We ran r2SCAN on hexagonal In3Pt2Zr3 (space group No. 189) and found that its principal EFG component Vzz at the Zr site is 8.08 ×10²¹ V/m², its ηQ(Zr) is 0.44, its Zr quadrupolar coupling constant CQ (absolute value) is 34.4 MHz, its highest ν_NQR(Zr) is 9.96 MHz, its principal EFG component Vzz at the In site is -8.50 ×10²¹ V/m² and its ηQ(In) is 0.32. When the interface of Ge0.875Si0.125 with Ga0.875Al0.125As, coherently strained to (110)-oriented Ge is calculated with HSE06 with spin–orbit coupling, the valence band step from Ga0.875Al0.125As to Ge0.875Si0.125 is 0.594 eV, the theoretical band gap Eg of Ge0.875Si0.125 is 0.767 eV and the theoretical band gap Eg of Ga0.875Al0.125As is 1.440 eV. When hexagonal SiSn (space group No. 186) (+3% (0001) biaxial strain) is calculated with WC, the theoretical energy band gap is 0.00 eV. When the (130) surface of La2Pt3Al4Si2 (space group Cmmm) (ending in La over Al) is calculated with r2SCAN, the outward shift δz of outer La atoms with respect to mid-slab is -0.22 Å. When monoclinic AuPd2Te4 (space group No. 12) is calculated with r2SCAN+rVV10, the Fermi-level DOS projected onto Pd 4d orbitals (per eV per Pd atom) is 0.38, the Fermi-level DOS projected onto Au 5d orbitals (per eV per Au atom) is 0.14, the Fermi-level DOS projected onto Te 5s orbitals (per eV per Te atom) is 0.033 and the Fermi-level DOS projected onto Te 5p orbitals (per eV per Te atom) is 0.59. When monoclinic CrMnF4 (space group No. 14) (temp. 300 K) is calculated with r2SCAN+U, the median mean free path of heat carriers is 9.3 nm, the median group speed of heat-conducting phonon modes is 2.5 km/s and the median relaxation time τ of the heat carriers is 3.2 ps. We ran r2SCAN+rVV10 on triclinic C14H13Ag2NO5P2 (space group No. 2) and found that its n(O 2p) per atom summed over filled states is 5.0, its normalized first moment of the occupied O 2p projected density of states about the VBM is -3.82 eV, its n(N 2p) per atom summed over filled states is 3.6, its normalized first moment of the occupied N 2p projected density of states about the VBM is -4.42 eV, its n(H 1s) per atom summed over filled states is 0.7 and its normalized first moment of the occupied H 1s projected density of states about the VBM is -5.83 eV. We ran HSE06 with spin–orbit coupling on the interface of In0.1875Al0.125Ga0.6875N with gallium nitride, coherently strained to (10−10)-oriented GaN (remark: this method failed a lab check: barrier for holes) and found that its valence band step from GaN to In0.1875Al0.125Ga0.6875N is 0.109 eV. When tetragonal Zn2TiSi (space group No. 123) (-2% (001) biaxial strain) is calculated with LDA, the N(E) within ~0.2 eV of EF is 0.316 states/eV per atom, the mean Fermi velocity ⟨vF⟩ is 6.032 10⁵ m/s, the E(ε) − E(0) is 10.32 meV atom⁻¹ and the mean biaxial stress (tension positive) is -6.452 GPa. We ran r2SCAN+rVV10 on Au(111) on La2SiO5(−101) (X1 oxyorthosilicate structure) and found that its interfacial distance is 2.17 Å. We ran AM05 on Mg4ZnSe5 (space group R3m) (+3% uniaxial strain along [1-100], other dimensions held) and found that its theoretical direct band gap is 1.936 eV. We ran r2SCAN+rVV10 on monoclinic Y5Te6 (space group No. 12) and found that its elastic constant C44 is 45.8 GPa, its elastic constant C55 is 47.6 GPa, its elastic constant C66 is 33.5 GPa, its elastic constant C15 is -21.0 GPa, its elastic constant C25 is 18.6 GPa and its elastic constant C35 is -1.2 GPa. When rhombohedral EuC2O2N2 (space group No. 161) is calculated with r2SCAN, the incompressibility is 62 GPa. When tetragonal Ga3AuNi4 (space group No. 123) is calculated with r2SCAN (remark: metallic, and in good metals electrons carry most of the heat), the electronic thermal conductivity at 300 K from the Wiedemann–Franz law (PBEsol) is 44 W/(m K), the K/μ is 4.02, the speed of longitudinal sound waves is 4.71 km/s, the transverse speed of sound is 2.04 km/s, the Debye sound velocity vD is 2.30 km/s, the Debye temperature (ΘD) is 296 K and the minimal lattice thermal conductivity (k_min) is 0.91 W/(m K). When trigonal FeYPoO6 (space group No. 163) is calculated with r2SCAN+U, the spacing between the uppermost valence band and the next one of like spin is 0.00 eV. We ran r2SCAN on orthorhombic CoAgBa2N2 (space group No. 47) and found that its theoretical energy band gap is 0.00 eV.